First-principles data

NiZr₂Si (No. 11) was studied in r²SCAN, where its elastic constant C11 equals 262 GPa, its elastic constant C12 equals 92.6 GPa, its elastic constant C13 equals 82.5 GPa, its elastic constant C22 equals 216 GPa, its elastic constant C23 equals 139 GPa and its elastic constant C33 equals 189 GPa. Zn₄CuFe (No. 65) was studied in r²SCAN, where its local magnetic moment on Fe equals 2.61 μB.